ThFe2C2 (I4/mmm)
functional: r²SCAN
total DOS at the Fermi energy calculated with SOC: 0.45 per eV per atom

sudovikovite (PtSe₂)
functional: r2SCAN+rVV10
total DOS at the Fermi energy calculated with SOC: 0.09 per eV per atom

RhPt₄ (R-3m)
functional: r²SCAN
total DOS at the Fermi energy calculated with SOC: 1.28 per eV per atom
cohesion energy calculated with SO coupling: 5.17 eV per atom

NiAuF (Cmc2₁)
functional: r²SCAN
total DOS at the Fermi energy calculated with SOC: 0.31 per eV per atom

PdAu₂Ga₈ (C2/m)
functional: r²SCAN
total DOS at the Fermi energy calculated with SOC: 0.31 per eV per atom

Ti₂IrN (R-3m)
functional: r²SCAN
total DOS at the Fermi energy calculated with SOC: 0.71 per eV per atom
cohesion energy calculated with SO coupling: 6.46 eV per atom

Ag₄AuZn₈ (Pmm2)
functional: r²SCAN
total DOS at the Fermi energy calculated with SOC: 0.21 per eV per atom

Sr₂PtSi₃ (P6/mmm)
functional: r²SCAN
total DOS at the Fermi energy calculated with SOC: 0.39 per eV per atom

CoPd5Pt6 (Immm)
functional: r²SCAN
total DOS at the Fermi energy calculated with SOC: 1.22 per eV per atom

ScHfFeRh (P4mm)
functional: r²SCAN
total DOS at the Fermi energy calculated with SOC: 0.28 per eV per atom
cohesion energy calculated with SO coupling: 5.52 eV per atom

K4Ac3PaSe8 (R-3m)
functional: r2SCAN+rVV10
total DOS at the Fermi energy calculated with SOC: 0.32 per eV per atom

La₆Sb₂As₃Te (C2/m)
functional: r2SCAN+rVV10
total DOS at the Fermi energy calculated with SOC: 0.23 per eV per atom

HfTi₂Sb (Cmcm)
functional: r²SCAN
total DOS at the Fermi energy calculated with SOC: 0.42 per eV per atom

Sc₆PdBi₂ (P-62m)
functional: r²SCAN
total DOS at the Fermi energy calculated with SOC: 0.70 per eV per atom

Au2SiTe4 (I-42m)
functional: r2SCAN+rVV10
total DOS at the Fermi energy calculated with SOC: 0.50 per eV per atom

La₄SnTeSe₂ (Imma)
functional: r2SCAN+rVV10
total DOS at the Fermi energy calculated with SOC: 0.40 per eV per atom